First-principles data

We ran Boltzmann equation in r2SCAN on trigonal Hf2N2Se in P-3m1 and found that its fractional contribution of intermode tunnelling to κph at T = 300 K from the phonon Boltzmann equation in r2SCAN is 0.49 %, its ratio of the largest to the smallest principal lattice thermal conductivity at 300 K calculated with r2SCAN is 2.44, its smallest principal value of the lattice thermal conductivity tensor at 300 K calculated with the r²SCAN functional is 7.74 W m⁻¹ K⁻¹, its mean phonon Γ/ω (r2SCAN, 300 K) is 0.7 % and its r2SCAN BTE lattice thermal conductivity at 300 K, averaged over x, y and z is 15.18 W m⁻¹ K⁻¹.

When orthorhombic Bi2SiO5 in Cmc21 is calculated with Boltzmann equation in r2SCAN, the fractional contribution of intermode tunnelling to κph at T = 300 K from the phonon Boltzmann equation in r2SCAN is 22.60 %, the lattice thermal conductivity anisotropy ratio κ_max/κ_min at 300 K (BTE, r2SCAN) is 3.00, the r2SCAN BTE phonon thermal conductivity κph in the direction of poorest heat conduction at 300 K is 1.07 W m⁻¹ K⁻¹, the mean relative spectral width of the phonon modes at 300 K from Boltzmann transport theory at the r²SCAN level is 4.15 % and the lattice thermal conductivity (κxx + κyy + κzz)/3 at 300 K in r2SCAN is 2.01 W m⁻¹ K⁻¹.

When monoclinic ordered MgSnAs1.5P0.5 in C2 is calculated with Boltzmann equation in r2SCAN+rVV10, the fractional contribution of intermode tunnelling to κph at T = 300 K from the phonon Boltzmann equation in r2SCAN is 0.54 %, the maximum-to-minimum directional phonon thermal conductivity ratio at 300 K from vdW-corrected r²SCAN is 1.2, the κ_lat along the lowest-conductivity axis (T = 300 K, r2SCAN+rVV10) is 11.23 W m⁻¹ K⁻¹, the r2SCAN+vdW average phonon linewidth-to-frequency ratio at 300 K is 0.9 % and the r2SCAN BTE lattice thermal conductivity at 300 K, averaged over x, y and z is 11.97 W m⁻¹ K⁻¹.

We ran Boltzmann equation in r2SCAN+rVV10 on Nb2SiTe4 in P-1 and found that its fractional contribution of intermode tunnelling to κph at T = 300 K from the phonon Boltzmann equation in r2SCAN is 0.75 %, its lattice thermal conductivity anisotropy ratio κ_max/κ_min at 300 K (BTE, r2SCAN) is 9.74, its r2SCAN BTE phonon thermal conductivity κph in the direction of poorest heat conduction at 300 K is 1.91 W m⁻¹ K⁻¹, its mean relative spectral width of the phonon modes at 300 K from Boltzmann transport theory at the r²SCAN level is 0.74 % and its r2SCAN BTE lattice thermal conductivity at 300 K, averaged over x, y and z is 12.68 W m⁻¹ K⁻¹.

When tetragonal ZnGa2SiAs4 in I-42m is calculated with Boltzmann equation in r2SCAN, the fractional contribution of intermode tunnelling to κph at T = 300 K from the phonon Boltzmann equation in r2SCAN is 0.46 %, the lattice thermal conductivity anisotropy ratio κ_max/κ_min at 300 K (BTE, r2SCAN) is 1.03, the r2SCAN BTE phonon thermal conductivity κph in the direction of poorest heat conduction at 300 K is 24.38 W m⁻¹ K⁻¹, the mean relative spectral width of the phonon modes at 300 K from Boltzmann transport theory at the r²SCAN level is 0.45 %, the r2SCAN BTE lattice thermal conductivity at 300 K, averaged over x, y and z is 24.81 W m⁻¹ K⁻¹ and the average lattice thermal conductivity at 300 K for a grain size of 20 nm (r2SCAN) is 4.18 W m⁻¹ K⁻¹.

When rhombohedral RhTe6I3 in R-3c is calculated with Boltzmann equation in r2SCAN+rVV10 (remark: relaxed again to a volume 9% larger than its try's), the fractional contribution of intermode tunnelling to κph at T = 300 K from the phonon Boltzmann equation in r2SCAN is 12.00 %, the lattice thermal conductivity anisotropy ratio κ_max/κ_min at 300 K (BTE, r2SCAN) is 3.91, the r2SCAN BTE phonon thermal conductivity κph in the direction of poorest heat conduction at 300 K is 0.46 W m⁻¹ K⁻¹, the mean relative spectral width of the phonon modes at 300 K from Boltzmann transport theory at the r²SCAN level is 2.30 % and the r2SCAN BTE lattice thermal conductivity at 300 K, averaged over x, y and z is 0.90 W m⁻¹ K⁻¹.

We ran Boltzmann equation in r2SCAN+rVV10 on rhombohedral CdAlSbTe in R3m and found that its fractional contribution of intermode tunnelling to κph at T = 300 K from the phonon Boltzmann equation in r2SCAN is 0.47 %, its maximum-to-minimum directional phonon thermal conductivity ratio at 300 K from vdW-corrected r²SCAN is 1.39, its κ_lat along the lowest-conductivity axis (T = 300 K, r2SCAN+rVV10) is 6.56 W m⁻¹ K⁻¹, its r2SCAN+vdW average phonon linewidth-to-frequency ratio at 300 K is 1.0 % and its r2SCAN BTE lattice thermal conductivity at 300 K, averaged over x, y and z is 8.26 W m⁻¹ K⁻¹.

When rhombohedral magnesium gallium selenide (Mg3Ga2Se6) in R3 is calculated with Boltzmann equation in r2SCAN, the fractional contribution of intermode tunnelling to κph at T = 300 K from the phonon Boltzmann equation in r2SCAN is 2.25 %, the lattice thermal conductivity anisotropy ratio κ_max/κ_min at 300 K (BTE, r2SCAN) is 1.06, the r2SCAN BTE phonon thermal conductivity κph in the direction of poorest heat conduction at 300 K is 4.38 W m⁻¹ K⁻¹, the mean phonon Γ/ω (r2SCAN, 300 K) is 1.3 % and the lattice thermal conductivity (κxx + κyy + κzz)/3 at 300 K in r2SCAN is 4.47 W m⁻¹ K⁻¹.

We ran Boltzmann equation in r2SCAN on hexagonal lanthanum indium oxide (LaInO3) in P63cm and found that its fractional contribution of intermode tunnelling to κph at T = 300 K from the phonon Boltzmann equation in r2SCAN is 4.83 %, its lattice thermal conductivity anisotropy ratio κ_max/κ_min at 300 K (BTE, r2SCAN) is 1.11, its r2SCAN BTE phonon thermal conductivity κph in the direction of poorest heat conduction at 300 K is 11.69 W m⁻¹ K⁻¹, its mean relative spectral width of the phonon modes at 300 K from Boltzmann transport theory at the r²SCAN level is 2.50 % and its r2SCAN BTE lattice thermal conductivity at 300 K, averaged over x, y and z is 12.13 W m⁻¹ K⁻¹.

When Ga4SnSb2Se in I-42m is calculated with Boltzmann equation in r2SCAN, the fractional contribution of intermode tunnelling to κph at T = 300 K from the phonon Boltzmann equation in r2SCAN is 0.92 %, the lattice thermal conductivity anisotropy ratio κ_max/κ_min at 300 K (BTE, r2SCAN) is 1.19, the r2SCAN BTE phonon thermal conductivity κph in the direction of poorest heat conduction at 300 K is 8.67 W m⁻¹ K⁻¹, the mean relative spectral width of the phonon modes at 300 K from Boltzmann transport theory at the r²SCAN level is 0.78 %, the r2SCAN BTE lattice thermal conductivity at 300 K, averaged over x, y and z is 9.78 W m⁻¹ K⁻¹ and the average lattice thermal conductivity at 300 K for a grain size of 20 nm (r2SCAN) is 2.32 W m⁻¹ K⁻¹.

We ran Boltzmann equation in r2SCAN on Gd6NiTe2 in P-62m and found that its fractional contribution of intermode tunnelling to κph at T = 300 K from the phonon Boltzmann equation in r2SCAN is 5.22 % and its mean relative spectral width of the phonon modes at 300 K from Boltzmann transport theory at the r²SCAN level is 1.16 %.

We ran Boltzmann equation in r2SCAN on rhombohedral magnesium molybdenum oxide (Mg3MoO6) in R3 and found that its fractional contribution of intermode tunnelling to κph at T = 300 K from the phonon Boltzmann equation in r2SCAN is 7.01 %, its lattice thermal conductivity anisotropy ratio κ_max/κ_min at 300 K (BTE, r2SCAN) is 1.10, its r2SCAN BTE phonon thermal conductivity κph in the direction of poorest heat conduction at 300 K is 6.13 W m⁻¹ K⁻¹, its mean relative spectral width of the phonon modes at 300 K from Boltzmann transport theory at the r²SCAN level is 2.00 % and its r2SCAN BTE lattice thermal conductivity at 300 K, averaged over x, y and z is 6.53 W m⁻¹ K⁻¹.